TiAlSb (P4/nmm) | r²SCAN | unit-cell volume (Z = 2): 116.7 Å³
NiRuAl5 (R3m) | PBEsol | cell volume V (hexagonal axes): 302.9 Å³ | number of formula units Z: 3
TlAsP2Se6 (P2_1) | MACE-MPA-0 (machine-learned potential) | unit-cell volume (20 atoms): 610.3 Å³
SrAl2B2Se7 (R32) | r²SCAN | cell volume (hexagonal axes, 36 atoms): 1127 Å³
Na6Mg7Pt16 (Fm-3m) | r²SCAN | unit-cell volume (Z = 4): 2069 Å³ | volume per atom: 17.84 Å³
EuCuSb (P6_3/mmc) | r²SCAN | volume of the conventional unit cell (Z = 2): 148.0 Å³
Ba2MgAsSb (Cmc21) | PET-MAD-S 1.6 (machine-learned potential) | unit cell volume: 702.8 Å³ | number of atoms in the cell: 20
SrIr2O6 (P-31m) | PBEsol | unit cell volume (Z = 1): 123.5 Å³ | volume per atom: 13.72 Å³
silver bismuth sulphide (P3m1) | r²SCAN | unit cell volume (Z = 1): 98.60 Å³ | volume per atom: 24.65 Å³
ScGa(BO3)2 (R-3) | r²SCAN | unit cell volume (hexagonal axes, Z = 3): 278.4 Å³ | volume per atom: 9.280 Å³
YCrCo6 (P4/mmm) | PBEsol (remark: doubtful) | unit-cell volume (8 atoms): 95.14 Å³ | volume per atom: 11.89 Å³
Ba2Bi3 (P4/mbm) | r²SCAN+rVV10 | cell volume V (10 atoms): 384.0 Å³
AgAsO3 (C2/c) | PBE | volume of the unit cell: 634.3 Å³ | number of formula units Z: 8
Hf3Sc3Ru4Ni2 (I4/mmm) | HSE06 | unit cell volume (Z = 2): 391.6 Å³
ThTcCl (R-3m) | r²SCAN+rVV10 | unit cell volume (hexagonal axes, Z = 6): 463.9 Å³
Pd6AuTe (Fm-3m) | r²SCAN | volume of the conventional unit cell: 512.6 Å³ | number of formula units Z: 4
WSSe (R3m) | CHGNet 0.3.0+D3(BJ) (machine-learned potential) | cell volume V (hexagonal axes, Z = 3): 166.4 Å³
PtSb (Fm-3m) | LAK | conventional cell volume (Z = 4): 175.5 Å³
ilmenite-type sodium manganese trichloride | r²SCAN+U | cell volume (hexagonal axes, Z = 6): 702.3 Å³ | volume per atom: 23.41 Å³
cupric molybdate (C2/c) | rVV10 | cell volume: 291.3 Å³ | number of formula units Z: 4
Mg3Ti3In2 (Amm2) | PBEsol | cell volume (Z = 2): 305.5 Å³
NbAu3Zn2 (P4/mmm) | MACE-MPA-0 (machine-learned potential) | cell volume: 99.61 Å³ | number of formula units Z: 1
LiMoCl4 (P2/c) | r²SCAN+rVV10 | volume of the conventional unit cell: 263.2 Å³ | number of formula units Z: 2
ordered Mg0.5Zn0.375Cd0.125Se (C2) | HSE06 | cell volume V: 812.4 Å³ | number of atoms in the cell: 32 | volume per atom: 25.39 Å³